Simulation summary

crystal, space group, system, theory, remark, result
a-Al0.59Si0.33Sr0.08Ox, -, -, r2SCAN+rVV10, a learned potential made the glass, density ρ 3.00 g/cm3
cubic HfO2 (110) covered by ZnTe (110), -, -, r2SCAN+rVV10 with HSE06 band edges, -, valence band lineup (film measured from the substrate) 2.69 eV; conduction band lineup (film measured from the substrate) -0.71 eV
Ti2ON2, P1, -, r2SCAN+SOC, -, spin-orbit-induced spin splitting in the valence band 0.00 meV; magnitude of the conduction-band spin splitting 0.00 meV
tetragonal ZnCd2MgSe4, I-4, hole transport, HSE06+SOC, -, maximum power factor divided by relaxation time at 600 K with a Seebeck coefficient magnitude of at least 100 μV/K 25 ×10¹⁰ W/(m K² s)
monoclinic Co2BiYSe5, P21/m, -, r2SCAN+rVV10, -, density ρ 5.99 g/cm3; energy relative to the most stable decomposition products 74 meV atom⁻¹; atomization energy per atom 4.17 eV per atom; electronic DOS g(E_F) 0.15 per eV per atom
ErNi4B, P6/mmm, "(10-11) surface, ending in half a plane of Er over Ni", DFT (r2SCAN), -, surface energy per unit area 2.24 J/m2
3R-CaSi2, R-3m, -, DFT (r2SCAN), -, "ħω_p (intraband, unscreened) 2.11 eV; minimum principal-axis bare plasma energy ħω_p,min 1.86 eV; energy of the lowest plasmon mode 0.65 eV; onset of interband transitions 0.74 eV; width of the transparency window above the plasmon 0.09 eV; solar absorptance α_s (opaque) 62 %"
triclinic MnVP4O14, P1, -, r2SCAN+U and HSE06, -, frequency of the strongest IR mode 974 1/cm; integrated IR intensity (strongest peak) 4467 km/mol; infrared intensity sum 28871 km/mol; highest polar LO phonon frequency 1283 1/cm
tetragonal Co5Y2LuCa2C5, P-4m2, "double counting: fixed, bands: r2scan, kelvin: 600", r2SCAN+DMFT at 600 K with a fixed double counting, -, magnetic-ion contribution to the states at the poorer edge of the DMFT gap (0 if there is no gap or a wide band sets it) 0.00 %
Sr3GeS4, Pmm2, -, r2SCAN+rVV10, -, electron effective mass along the c axis 0.38 mₑ; electron effective mass m_e* along the a direction 0.60 mₑ; electron effective mass along the b axis 20 mₑ
orthorhombic Ni4Mg2As3P, Amm2, -, PET-OMat-S (machine-learned potential), doubtful: the cell and its end members may not have kept one structure, ΔH_mix relative to MgNi2P2 (I4/mmm) and MgNi2As2 (I4/mmm) 4.679 meV atom⁻¹
KTcF6, P312, -, hybrid DFT (HSE06), -, calculated direct band gap 2.09 eV